Simulation summary

Formula & Symmetry & Case & Method & Remark & Result \\
\hline
Mn₃AlC & Pm3̄m, no. 221 & - & DFT (r2SCAN) & - & DOS at EF 0.52 per eV per atom \\
glassy TiO₂ & - & Ti-site La (La_Ti), site average & hybrid DFT (HSE06) & this method failed its lab check; a learned potential made the glass & (0/-1) thermodynamic transition level above the valence band edge 1.13 eV; (0/-1) thermodynamic transition level below the conduction band edge 3.11 eV \\
Tl₃CeTe₃ & P2₁/m, no. 11 & - & r2SCAN+rVV10 & - & minimum cerium–tellurium bond distance d_min 3.15 Å; minimum thallium–tellurium bond distance d_min 3.15 Å \\
NiIr₃O₆ & P2/m, no. 10 & - & hybrid DFT (HSE06) & - & theoretical energy band gap 0.0 eV \\
Cs₂TcF₆(0001) surface & P3̄m1, no. 164 & top layer Cs, then 3 F, from the bulk band edges & hybrid DFT (HSE06) & - & surface electron affinity (EA) 2.1 eV \\
glassy Ta–Nb–Ti–O (16.7 at.% Ta, 7.3 at.% Nb, 5.3 at.% Ti and 70.7 at.% O) & - & - & r2SCAN with HSE06's shift & a learned potential made the glass & theoretical Tauc bandgap Eg 4.289 eV; n at 633 nm 2.172 \\
glassy Al–O–N (45.2 at.% Al, 29.1 at.% O and 25.8 at.% N) & - & - & r2SCAN+rVV10 & a learned potential made the glass & high-frequency dielectric constant 3.55; static dielectric constant 9.78 \\
GaAlVF₆ & P312, no. 149 & - & r2SCAN+U & - & average Ga Bader charge 0.95 e; average Al Bader charge 2.63 e; average V Bader charge 1.62 e; average F Bader charge -0.87 e \\
Ti5Ir & P4/mmm & - & r2SCAN+D3(BJ)-ATM & - & density of electronic states g(E) within roughly 0.2 eV on either side of the Fermi level 1.129 states/eV per atom; E − E(C2/m) 35.65 meV atom⁻¹ \\
Na₃AuIn₂ & Fd3̄m, no. 227 & - & DFT (r2SCAN) & - & wavelength of the dip in reflectivity 430 nm; reflectance at the dip 50 % \\
MgZr₂Rh₃ & Cmmm, no. 65 & - & DFT (r2SCAN) & - & atomic volume 17 A^3/atom \\
La2Sb5 & P21/m & - & r2SCAN+rVV10 & - & density of states at the Fermi energy including spin-orbit interaction 0.04 per eV per atom \\